Q: What does r2SCAN+rVV10 give for Tl3La2PmS6 [C2/m]?
A: The DOS effective mass m<sub>d</sub>* of the conduction band is 4.2 m_e, the effective DOS N<sub>c</sub> (T = 300 K) is 2.2e+20 cm⁻³, the gap to the next-higher conduction band is 0.08 eV, the effective mass (holes) is 0.42 m_e, the valence-band density-of-states effective mass is 0.43 m_e and the effective DOS N<sub>v</sub> (T = 300 K) is 7.1e+18 cm⁻³.